DFT results

C₁₅H₁₅I₂NO₄S₂ in P1̄ | r2SCAN+rVV10 | number of electrons in occupied 2p states per C atom 2.6 | VBM-referenced center of mass of the occupied C 2p partial DOS -5.89 eV | number of electrons in occupied 1s states per H atom 0.7 | VBM-referenced center of mass of the occupied H 1s partial DOS -5.95 eV | number of electrons in occupied 2p states per O atom 4.2 | VBM-referenced center of mass of the occupied O 2p partial DOS -5.33 eV
CoK₂Cl₄F₂ in C2/m | r2SCAN+U | average partial charge on potassium by Bader partitioning 0.89 e | average partial charge on cobalt by Bader partitioning 1.54 e | average partial charge on chlorine by Bader partitioning -0.50 e | average partial charge on fluorine by Bader partitioning -0.65 e
MnAl5 in Pmma | r²SCAN | single-crystal elastic constant C11 181 GPa | single-crystal elastic constant C12 57.0 GPa | single-crystal elastic constant C13 39.0 GPa | single-crystal elastic constant C22 107 GPa | single-crystal elastic constant C23 64.6 GPa | single-crystal elastic constant C33 178 GPa
Sc5Ru6Al in Immm | r²SCAN | lightness (L*) 65 | redness (a*) 3 | b* coordinate in CIELAB colour space -9 | chroma (C*ab) 9